Simulation summary

HSE predicts that Ba2PdCu (R3m) has a volume of the unit cell (hexagonal axes, 12 atoms) of 456.4 Å³ and a volume per atom of 38.03 Å³.
MACE-MPA-0 (machine-learned potential) gives monoclinic Tl2NaKI4 (P2/m, no. 10) a volume of the unit cell (8 atoms) of 344.3 Å³.
r2SCAN+rVV10 gives BiCu3O8Se2Cl francisite a volume of the unit cell (30 atoms) of 435.6 Å³ and a volume per atom of 14.52 Å³.
PET-MAD-S 1.6 (machine-learned potential) gives In3GaSb4 (P3m1) a volume of the unit cell of 267.9 Å³, a number of atoms in the cell of 8 and a volume per atom of 33.49 Å³.
PET-OMat-S (machine-learned potential) gives RuCo3Si4 (R3) a volume of the unit cell (hexagonal axes) of 276.2 Å³, a number of atoms in the cell of 24 and a volume per atom of 11.51 Å³.
GGA-PBEsol gives monoclinic Mg2SnTl2Te4 (C2/m, no. 12) a volume of the unit cell (Z = 2) of 574.2 Å³.
r²SCAN gives Au4Tl3Sn4 (Immm) a volume of the unit cell of 551.3 Å³, a number of formula units Z of 2 and a volume per atom of 25.06 Å³.
r²SCAN predicts that RbEuBeF6 (P21/m) has a volume of the unit cell (Z = 2) of 256.5 Å³.